{"compound": "Bi24V2O41", "space_group": "P222", "method": "r²SCAN", "elastic shear modulus [GPa]": 28.3, "tensile modulus [GPa]": 72.7, "Poisson's ratio (μ)": 0.29, "calculated density [g/cm^3]": 8.81, "incompressibility K [GPa]": 56.2, "universal anisotropy index A^U": 0.56}
{"compound": "Cs2Li2Se4Ti", "space_group": "C222", "method": "r²SCAN+rVV10", "bulk modulus K [GPa]": 20}